DFT results

## cesium lead bromide (CsPbBr3) [#127]
PET-OMAD-S (machine-learned potential) results
unit cell volume (Z = 2): 391.3 Å³

## tungsten dinitride (WN2) [#59]
r²SCAN+rVV10 results
unit cell volume (6 atoms): 74.10 Å³

## CO6Sn2 [#5]
DFT (PBEsol) results
unit cell volume (18 atoms): 215.0 Å³

## magnesium molybdenum nitride (MgMoN2) [#194]
HSEsol results
unit cell volume (Z = 2): 74.80 Å³
volume per atom: 9.350 Å³

## W2Al [P-3m1]
BEEF-vdW results
unit cell volume: 47.27 Å³
number of formula units Z: 1

## ruthenium lead phosphide (RuPb4P4) [#1]
BLYP results
unit cell volume (Z = 1): 261.3 Å³

## intermetallic Nb4Ag3 [#191]
HSE06 hybrid DFT results
unit cell volume (7 atoms): 123.8 Å³
volume per atom: 17.68 Å³

## CdSe2Te2Zn3 [#38]
MACE-MPA-0 (machine-learned potential) results
unit cell volume: 452.8 Å³
number of formula units Z: 2

## potassium hexafluoroplatinate(V) (KPtF6) [#166]
r2SCAN meta-GGA results
unit cell volume (hexagonal axes, Z = 3): 351.7 Å³

## Ba2Br3IO8 [#5]
SevenNet-l3i5 (machine-learned potential) results
unit cell volume: 636.8 Å³
number of formula units Z: 2
volume per atom: 22.74 Å³

## ZnPb2Sn3Te5Se [Cm]
DFT (PBEsol) results
unit cell volume: 748.7 Å³
number of formula units Z: 2

## Ag8BrIn8Te15 [#5]
HSEsol results
unit cell volume (64 atoms): 2114 Å³
volume per atom: 33.03 Å³